Simulation summary

BaPt2S3 in P41212, temperature: 300; HSE; κL along the highest-κL direction (BTE, HSE06, 300 K) 1.29 W/m-K; mean phonon thermal conductivity κph at room temperature for isotopically pure material (Boltzmann transport, HSE06) 1.25 W/m-K; fractional four-phonon scattering rate Γ4/Γ_tot of heat-carrying phonons at room temperature from the HSE06 Boltzmann transport equation (BTE) 14.1 %; cutoff MFP giving half of the total lattice thermal conductivity at room temperature by the BTE with the HSE06 hybrid functional 4.2 nm; κ_lat (a axis, 300 K, HSE06 BTE) 1.29 W/m-K; BTE-calculated LTC along the b axis at room temperature using HSE06 1.29 W/m-K
sodium tin oxide (Na₄Sn₅O₁₂) in P1̄, triclinic; HSE; κL along the highest-κL direction (BTE, HSE06, 300 K) 1.93 W/m-K
Cu2GeO3 in C2/m, temperature: 300; HSE; κL along the highest-κL direction (BTE, HSE06, 300 K) 16.43 W/m-K; mean phonon thermal conductivity κph at room temperature for isotopically pure material (Boltzmann transport, HSE06) 11.20 W/m-K; fractional four-phonon scattering rate Γ4/Γ_tot of heat-carrying phonons at room temperature from the HSE06 Boltzmann transport equation (BTE) 13.1 %; cutoff MFP giving half of the total lattice thermal conductivity at room temperature by the BTE with the HSE06 hybrid functional 48.8 nm; κ_lat (a axis, 300 K, HSE06 BTE) 10.89 W/m-K; BTE-calculated LTC along the b axis at room temperature using HSE06 16.16 W/m-K